FrCsAt2 in P4/mmm, #123
functional: r2SCAN+rVV10+SOC
volume of the conventional unit cell: 205.4 Å³
number of atoms in the cell: 4

ZrPtAu7 in Imm2, #44
functional: EAM (force field)
cell volume V (18 atoms): 319.3 Å³

Mg3ScS4 in Cmmm, #65
functional: DFT-HSE06
unit cell volume: 281.8 Å³
number of atoms in the cell: 16

AlSbSe in P21/m, #11
functional: r2SCAN+D3(BJ)
unit cell volume: 175.7 Å³
number of formula units Z: 2

Cd4SeS3 in P-43m, #215
functional: vdW-DF2
unit-cell volume: 232.2 Å³
number of formula units Z: 1

Ag14Co17Mn4O42 in P3, #143
functional: r2SCAN+U+rVV10
volume of the unit cell (Z = 1): 822.4 Å³
volume per atom: 10.68 Å³

Ti4CoNi3 in Amm2, #38
functional: EAM (force field)
unit cell volume (Z = 2): 228.2 Å³

Li2GeTeO6 in R3, #146
functional: LAK
unit cell volume (hexagonal axes, 30 atoms): 285.8 Å³

BaSrFeTaO6 in F-43m, #216
functional: PBE0
remark: not the ground state
unit cell volume: 516.5 Å³
number of formula units Z: 4

AlIn3P2As2 in Fmm2
functional: SevenNet-l3i5 (machine-learned potential)
unit-cell volume: 848.6 Å³
number of formula units Z: 4

RbVNiAs2 in P4/nmm, #129
functional: DFT-r2SCAN
unit cell volume (10 atoms): 227.3 Å³

ZrNb2C3 in Immm, #71
functional: DFT-r2SCAN
unit cell volume (12 atoms): 141.5 Å³
volume per atom: 11.79 Å³

Hf6C in P-31m, #162
functional: DFT-r2SCAN
conventional cell volume (7 atoms): 141.1 Å³

NdTiTe3 in Pnma
functional: r2SCAN+rVV10
unit cell volume (Z = 4): 550.6 Å³

Ba5(BO3)3F in Pnma
functional: revPBE
volume of the unit cell: 1247 Å³
number of formula units Z: 4

BaIr in R-3m
functional: r2SCAN+D3(BJ)
cell volume V (hexagonal axes): 425.0 Å³
number of atoms in the cell: 12

Ni3AsP in P21/c
functional: DFT-r2SCAN
cell volume (20 atoms): 252.8 Å³
volume per atom: 12.64 Å³

C30H24CuN6O10S2 in P-1
functional: r2SCAN+rVV10
unit cell volume (73 atoms): 746.1 Å³

La3Ni2B2N3 in I4/mmm
functional: DFT-r2SCAN
volume of the unit cell: 281.2 Å³
number of atoms in the cell: 20
volume per atom: 14.06 Å³

Ge2Mg2Se3Te in Cm, #8
functional: PET-MAD-S 1.6 (machine-learned potential)
cell volume (16 atoms): 378.4 Å³
volume per atom: 23.65 Å³

CsCl-type cobalt monosilicide in Pm-3m, #221
functional: PET-OMat-S (machine-learned potential)
unit cell volume (2 atoms): 21.60 Å³

ordered Sn0.2Si0.3Ge0.5 in C2, #5
functional: PET-OMat-S (machine-learned potential)
unit cell volume: 494.5 Å³
number of atoms in the cell: 20

BiNbSe2Br5 in F222, #22
functional: r2SCAN+D4
unit-cell volume: 2966 Å³
number of atoms in the cell: 72
volume per atom: 41.20 Å³

DyCuF6 in I4/m, #87
functional: DFT-r2SCAN
unit cell volume: 252.2 Å³
number of atoms in the cell: 16

TiAuCu2 in Fm-3m, #225
functional: DFT-PBEsol
volume of the conventional unit cell: 218.8 Å³
number of formula units Z: 4
volume per atom: 13.67 Å³

BaAu2GaSn in I-4m2, #119
functional: DFT-r2SCAN
cell volume: 248.8 Å³
number of atoms in the cell: 10

FeMoO4 (iron(II) molybdate) in P2/c, #13
functional: r2SCAN+U
volume of the unit cell: 133.8 Å³
number of atoms in the cell: 12

BaN6 in P63/m
functional: DFT-r2SCAN
volume of the conventional unit cell (14 atoms): 347.8 Å³

MoW3 in Immm, #71
functional: SevenNet-l3i5 (machine-learned potential)
conventional cell volume: 129.1 Å³
number of formula units Z: 2

WC-type niobium nitride in P-6m2, #187
functional: DFT-PBE
unit cell volume: 22.14 Å³
number of atoms in the cell: 2
volume per atom: 11.07 Å³

NaCl-type indium monotelluride
functional: DFT (LDA)
volume of the conventional unit cell (8 atoms): 224.5 Å³
volume per atom: 28.07 Å³

bcc iron in Im-3m, #229
functional: DFT-r2SCAN
volume of the unit cell: 23.45 Å³
number of atoms in the cell: 2
volume per atom: 11.73 Å³